DFT results

formula	space group	case	functional	result
BeGaNS	R3m	carriers: holes	HSE06 with spin-orbit coupling where it matters, at 300 K	m*_DOS,h (HSE06) 1.15 mₑ
ordered In₀.₂₅Al₀.₇₅As	P4̄3m	-	HSE06 with spin-orbit coupling where it matters, at 300 K	m*_DOS,h (HSE06) 0.99 mₑ
Zn₂SnAs₂I₂	P4̄m2	-	HSE06 hybrid DFT	m*_DOS,h (HSE06) 0.70 mₑ; HSE06 electron DOS mass 0.19 mₑ; hole Fermi surface complexity factor (HSE06) 0.8; smallest principal hole effective mass (HSE06) 0.70 mₑ; HSE06 hole effective mass along the heaviest direction 1.39 mₑ; minimum same-k energy spacing between the topmost valence band and the next near the valence band maximum in HSE06 0.07 eV
InSiAsSe	R3m	-	HSE06 with spin-orbit coupling where it matters, at 300 K	m*_DOS,h (HSE06) 0.88 mₑ